Simulation summary

formula & symmetry & theory & colour CIELAB (L*) & colour CIELAB (a*) & colour CIELAB (b*) & colour CIELAB (C*) \\
\hline
tetragonal intermetallic Ba$_2$MgAg$_2$ & P4/mbm & r²SCAN & 78 & 9 & 6 & 11 \\
orthorhombic Y$_3$Au$_4$Si$_4$ (yttrium gold silicide) & Immm & r²SCAN & 76 & -1 & 0.00 & 1 \\
hexagonal Y$_2$Zn$_6$Ge$_3$ (yttrium zinc germanide) & P-62m & r²SCAN & 82 & -1 & -2 & 2 \\
tetragonal intermetallic Nb$_4$CoNi & P4/mcc & r²SCAN & 82 & 2 & 2 & 3 \\